First-principles data

LaBaNO (R3m); PBEsol+D3(BJ); electron effective mass 0.69 m₀
RhBi$_2$S$_4$Cl (C2/m); r²SCAN+rVV10; electron effective mass 0.37 m₀
Ag$_2$Na$_4$Rb$_2$S$_3$O (Pm); r²SCAN+D3(BJ); electron effective mass 0.58 m₀
TcRb$_3$O$_4$ (I-42m), under uniaxial strain of +1% in the [100] direction; HSE06; electron effective mass 1.46 m₀
LiCN (lithium cyanide) (Pnma), [001]–[010] shear strain: +2.4%; TM; electron effective mass 1.41 m₀
Cs$_3$H$_2$F (I4/mmm); LDA; electron effective mass 0.53 m₀
RbIn(PO$_4$)(OH) (P4$_3$2$_1$2, #96); r2SCAN; electron effective mass 0.46 m₀
AcGeMoO6 (P312); r²SCAN+U; electron effective mass 6.40 m₀
FeNi$_4$Li$_3$O$_8$ (P-1); r²SCAN+U; electron effective mass 2.30 m₀
CaHF (calcium fluoride hydride) (F-43m); r2SCAN; electron effective mass 3.10 m₀
TlCaFeCl5 (C2/c); r²SCAN+U+rVV10; electron effective mass 37.00 m₀
monoclinic Al1 As3 Ga1 In3 P2 (Pm, #6), -2.4% axial strain in the [001] direction; PBEsol; electron effective mass 0.05 m₀
NiAg$_4$F$_6$ (P4/mnc); r²SCAN+U; electron effective mass 0.47 m₀
Al$_2$MgTe$_2$Se$_2$ (C2); r²SCAN+rVV10; electron effective mass 0.36 m₀
NiSrSeO$_6$ (P312); r²SCAN+rVV10; electron effective mass 2.28 m₀
DyNa$_2$KCl$_6$ (R3); r²SCAN+rVV10; electron effective mass 9.30 m₀